First-principles data

crystal & space group & case & theory & remark & result \\
\hline
Ti4RbO8 & Cm, monoclinic & - & r2SCAN+U shifted to the HSE06 gap & - & refractive index in the long-wavelength limit 2.40; electronic dielectric constant 5.76; n(589 nm) 1.91; long-wavelength birefringence 0.275; optical anisotropy Δn (589 nm) 0.642; photon energy hν at the 1 per micron onset of direct absorption 1.22 eV \\
CdBa2SbP & P21/m, monoclinic & - & r2SCAN+rVV10 & - & n(Sb 5p) per atom summed over filled states 4.7; occupied Sb 5p band centre relative to the VBM -1.64 eV; n(P 3p) per atom summed over filled states 4.9; occupied P 3p band centre relative to the VBM -1.40 eV \\
RuCrV & P3m1, trigonal & - & r2SCAN & - & dNN(Cr–Ru) 2.54 angstrom; dNN(V–Ru) 2.54 angstrom; dNN(V–Cr) 2.56 angstrom \\
C8H12CdN6S4 & P21/c, monoclinic & - & r2SCAN+rVV10 & - & energy above the convex hull 185 meV atom⁻¹; cohesive energy 4.34 eV/atom; theoretical density 1.95 g/cm³ \\
BaP10 & Cmc21, orthorhombic & vacant barium site (Va_Ba), at the chemical potential limit most favorable to the defect & r2SCAN with HSE06 band edges & further charges may be stable & defect formation energy E^f for a mid-gap Fermi level 1.73 eV \\
MnRbSb & P4/nmm, tetragonal & - & PBEsol+DMFT & - & calculated energy gap 0.8 eV \\
Ag2KCsO4 & C2, monoclinic & - & MS2 & - & calculated energy gap 1.8 eV \\
Al4PtRh2 & R-3m, rhombohedral & - & LDA & doubtful: it includes the strain energy of another functional's geometry & formation enthalpy -0.9 eV/atom \\
K2SnAsH & P21/m & - & r2SCAN+rVV10 & - & dNN(Sn–H) 1.85 angstrom; dNN(K–H) 2.61 angstrom; dNN(Sn–As) 2.69 angstrom \\
Mg3AsN & P4/mbm, tetragonal & - & r2SCAN & - & Pugh ratio (K/G) 1.20; speed of sound (longitudinal) 7.41 km/s; shear sound velocity 4.65 km/s; Debye-averaged speed of sound 5.12 km/s; Debye temp. 620 K; minimum phonon thermal conductivity 1.5 W/mK \\
SrMgF4 & Cmc21 & O on F's site, site 4a at 0 0.08 0.57, in the growth that favours it most & r2SCAN with HSE06 band edges & further charges may be stable & defect formation energy E^f for a mid-gap Fermi level 1.52 eV \\
CaCu3Ni4O12 & Im-3 & - & r2SCAN+U & - & total magnetic moment per atom 0.1 μ_B/atom \\
CdCu2GeTe2S2 & Fmm2, orthorhombic & mobile holes (h⁺) & r2SCAN + spin-orbit coupling & The undoped crystal's own electrons and holes change the coefficient by 10 μV/K or more up to 10¹⁸ per cm³ at 300 K, up to 10¹⁹ at 600 K and up to 10²⁰ at 900 K, and the second set's often at heavier doping and lower temperature too. Those values, of which some even have their sign reversed, hang on the gap, and on giving electrons and holes the same relaxation time. r2SCAN usually makes a gap too narrow. HSE06 gives these bands a gap of 0.72 eV & peak τ-scaled power factor σS²/τ at 300 K under the constraint abs(S) ≥ 100 μV K⁻¹ 16 ×10¹⁰ W/(m K² s) \\
La2Cu3AuAl4 & P-4m2 & - & r2SCAN & - & reflectivity at 450 nm 51 %; reflectivity at 550 nm 52 %; reflectivity at 633 nm 50 %; reflectivity at 650 nm 52 % \\
MgY4S7 & C2/m, monoclinic & - & HSE06 & - & calculated minimum vertical gap between the valence and conduction bands 2.18 eV; calculated band gap with SOC 1.77 eV \\
4H-SiC & P63mc, hexagonal & vanadium dopant on a silicon site complexed with silicon on the carbon site & HSE06 & - & binding energy of the complex ((Si_C-V_Si)^{3+} formed from Si_C^{+} + V_Si^{+} + h⁺, energy cost of separating the pair) 1.67 eV; binding energy of the complex ((Si_C-V_Si)^{2+} formed from Si_C^{+} + V_Si^{+}, energy cost of separating the pair) 1.50 eV; binding energy of the complex ((Si_C-V_Si)^{+} formed from Si_C^{0} + V_Si^{+}, energy cost of separating the pair) 1.07 eV; binding energy of the complex ((Si_C-V_Si)^{0} formed from Si_C^{0} + V_Si^{0}, energy cost of separating the pair) 0.79 eV; binding energy of the complex ((Si_C-V_Si)^{-} formed from Si_C^{0} + V_Si^{-}, energy cost of separating the pair) 0.55 eV \\
Co3FeN4 & I-42m & - & r2SCAN & - & interband imaginary permittivity ε″ at 3 eV 14; interband imaginary permittivity ε″ at 5 eV 3.8 \\
monoclinic WMgO4 & - & vacant oxygen site (Va_O), Wyckoff position 4g (0.28, 0.39, 0.06), chemical potential limit giving the lowest defect formation energy & r2SCAN with HSE06 band edges & further charges may be stable & defect formation energy E^f for a mid-gap Fermi level 0.35 eV \\
titanite-type TaAlCaO5 & - & - & PBEsol & - & total magnetic moment per atom 0.0 μ_B/atom \\
AlPt5P & P4/mmm, tetragonal & mobile holes (h⁺) & HSE06 + spin-orbit coupling & - & peak τ-scaled power factor σS²/τ at 300 K 0.77 ×10¹⁰ W/(m K² s); peak τ-scaled power factor σS²/τ at 600 K 1.9 ×10¹⁰ W/(m K² s); peak τ-scaled power factor σS²/τ at 900 K 2.5 ×10¹⁰ W/(m K² s) \\
Mo2NbTi6 & P-3m1, trigonal & - & r2SCAN & - & bare intraband plasma frequency ħω_p 3.72 eV; minimum principal-axis bare plasma energy ħω_p,min 3.40 eV; lowest plasmon excitation energy 9.35 eV; plasmonic FOM (−Re ε/Im ε) at 633 nm 0.25; solar absorptance at zero transmittance 36 %; luminous transmittance T_lum for a 10 nm thin film 21 % \\
Sr2PdZn2 & C2/m & - & r2SCAN & - & plasma frequency 3.38 eV; root mean square (RMS) electron velocity on the Fermi surface 4.49 ×10⁵ m/s; figure of merit ρ0λ 21.4 ×10⁻¹⁶ Ω m²; min. plasma freq. 2.84 eV; plasma frequency along the direction where it is highest 3.91 eV; resistivity scaling figure of merit ρλ for the best axis 16.4 ×10⁻¹⁶ Ω m² \\
SnHfO4 & Pmmm, orthorhombic & - & Boltzmann equation in r2SCAN & - & proportion of κL due to wave-like phonon tunnelling at 300 K (Boltzmann equation, r2SCAN) 1.41 %; κL,max/κL,min at 300 K (r2SCAN, BTE) 1.77; κ_lat along the lowest-conductivity axis (T = 300 K, r²SCAN) 20.6 W/mK; r2SCAN BTE mode-averaged phonon linewidth normalized by frequency at 300 K 1.09 %; r2SCAN BTE lattice thermal conductivity at 300 K, averaged over x, y and z 26.62 W/mK \\
SnZnSbAs & Cc, monoclinic & (001) surface plane, outermost layer half a layer of SbAs, subsurface ZnSn & r2SCAN+rVV10 & - & surface energy averaged over both terminations 0.76 J/m²; directionally averaged mean tensile surface stress f 1.0 N/m \\